{"formula": "Rb3CdPb4", "sg": "Pmmn", "xc": "r2SCAN", "energy above hull [meV/atom]": 20, "cohesive energy [eV/atom]": 2.10, "states at Fermi level [per eV per atom]": 0.32, "unenhanced Sommerfeld coefficient [mJ/(mol K²)]": 5.92, "density [g/cm³]": 5.81, "formation energy with spin-orbit coupling [eV/atom]": -0.304}
{"formula": "tetragonal Pd₂Pt₆In", "sg": "P4₂/mnm, tetragonal", "xc": "r2SCAN", "energy above hull [meV/atom]": 0.0, "cohesive energy [eV/atom]": 5.20, "states at Fermi level [per eV per atom]": 0.98, "unenhanced Sommerfeld coefficient [mJ/(mol K²)]": 20.88, "density [g/cm³]": 17.77, "formation energy with spin-orbit coupling [eV/atom]": -0.218}
{"formula": "hexagonal ThZn₂", "sg": "P6/mmm, hexagonal", "xc": "r2SCAN", "energy above hull [meV/atom]": 22, "cohesive energy [eV/atom]": 3.26, "states at Fermi level [per eV per atom]": 1.08, "unenhanced Sommerfeld coefficient [mJ/(mol K²)]": 7.62, "density [g/cm³]": 9.37, "formation energy with spin-orbit coupling [eV/atom]": -0.312}
{"formula": "orthorhombic Ba₂Ga₃Ge", "sg": "Fmmm, orthorhombic", "xc": "r2SCAN", "energy above hull [meV/atom]": 0.0, "cohesive energy [eV/atom]": 3.38, "states at Fermi level [per eV per atom]": 0.33, "unenhanced Sommerfeld coefficient [mJ/(mol K²)]": 4.62, "density [g/cm³]": 5.44}
{"formula": "MoPd3Pt12", "sg": "P4/mmm", "xc": "r2SCAN", "energy above hull [meV/atom]": 17, "cohesive energy [eV/atom]": 5.49, "states at Fermi level [per eV per atom]": 1.37, "unenhanced Sommerfeld coefficient [mJ/(mol K²)]": 51.5, "density [g/cm³]": 18.86, "formation energy with spin-orbit coupling [eV/atom]": -0.104}
{"formula": "trigonal La₃In₂Ga", "sg": "P3̄m1, trigonal", "xc": "r2SCAN", "energy above hull [meV/atom]": 52, "cohesive energy [eV/atom]": 3.86, "states at Fermi level [per eV per atom]": 0.44, "unenhanced Sommerfeld coefficient [mJ/(mol K²)]": 6.30, "density [g/cm³]": 6.69}
{"formula": "tetragonal TiNiIrGa", "sg": "I4̄m2, tetragonal", "xc": "r2SCAN", "energy above hull [meV/atom]": 0.0, "cohesive energy [eV/atom]": 5.54, "states at Fermi level [per eV per atom]": 0.19, "unenhanced Sommerfeld coefficient [mJ/(mol K²)]": 1.84, "density [g/cm³]": 11.38, "formation energy with spin-orbit coupling [eV/atom]": -0.709}
{"formula": "Y2PdZn3", "sg": "Pmm2", "xc": "r2SCAN", "energy above hull [meV/atom]": 34, "cohesive energy [eV/atom]": 3.37, "states at Fermi level [per eV per atom]": 0.59, "unenhanced Sommerfeld coefficient [mJ/(mol K²)]": 8.34, "density [g/cm³]": 6.64}
{"formula": "triclinic Ni₇Rh₂Cu₂", "sg": "P1̄, triclinic", "xc": "r2SCAN", "energy above hull [meV/atom]": 38, "cohesive energy [eV/atom]": 4.62, "states at Fermi level [per eV per atom]": 0.96, "unenhanced Sommerfeld coefficient [mJ/(mol K²)]": 24.9, "density [g/cm³]": 9.85}
{"formula": "Ba4InPu3O12", "sg": "Im-3m", "xc": "r2SCAN", "energy above hull [meV/atom]": 32, "cohesive energy [eV/atom]": 5.79, "states at Fermi level [per eV per atom]": 0.16, "unenhanced Sommerfeld coefficient [mJ/(mol K²)]": 7.8, "density [g/cm³]": 8.06, "formation energy with spin-orbit coupling [eV/atom]": -3.109}
{"formula": "tetragonal MgRh₈", "sg": "I4/mmm, tetragonal", "xc": "r2SCAN", "energy above hull [meV/atom]": 78, "cohesive energy [eV/atom]": 5.08, "states at Fermi level [per eV per atom]": 1.35, "unenhanced Sommerfeld coefficient [mJ/(mol K²)]": 28.62, "density [g/cm³]": 11.16}
{"formula": "hexagonal Zr₃Ti₂In₃", "sg": "P6₃/mcm, hexagonal", "xc": "r2SCAN", "energy above hull [meV/atom]": 16, "cohesive energy [eV/atom]": 4.52, "states at Fermi level [per eV per atom]": 0.63, "unenhanced Sommerfeld coefficient [mJ/(mol K²)]": 11.84, "density [g/cm³]": 6.94}
{"formula": "tetragonal Sr₂YPd₄Sn₃", "sg": "P4̄m2, tetragonal", "xc": "r2SCAN", "energy above hull [meV/atom]": 45, "cohesive energy [eV/atom]": 4.19, "states at Fermi level [per eV per atom]": 0.46, "unenhanced Sommerfeld coefficient [mJ/(mol K²)]": 10.8, "density [g/cm³]": 7.23, "formation energy with spin-orbit coupling [eV/atom]": -0.802}
{"formula": "tetragonal ordered YIr₂Ge₁.₅Si₀.₅", "sg": "P4̄m2, tetragonal", "xc": "r2SCAN", "energy above hull [meV/atom]": 29, "cohesive energy [eV/atom]": 6.20, "states at Fermi level [per eV per atom]": 0.47, "unenhanced Sommerfeld coefficient [mJ/(mol K²)]": 5.50, "density [g/cm³]": 11.35, "formation energy with spin-orbit coupling [eV/atom]": -0.885}
{"formula": "rhombohedral La₆Al₇", "sg": "R3̄m, rhombohedral", "xc": "r2SCAN", "energy above hull [meV/atom]": 66, "cohesive energy [eV/atom]": 4.17, "states at Fermi level [per eV per atom]": 0.57, "unenhanced Sommerfeld coefficient [mJ/(mol K²)]": 17.6, "density [g/cm³]": 5.17}
{"formula": "cubic Ag₅Zn₈", "sg": "I4̄3m, cubic", "xc": "r2SCAN", "energy above hull [meV/atom]": 16, "cohesive energy [eV/atom]": 2.04, "states at Fermi level [per eV per atom]": 0.13, "unenhanced Sommerfeld coefficient [mJ/(mol K²)]": 3.9, "density [g/cm³]": 8.80}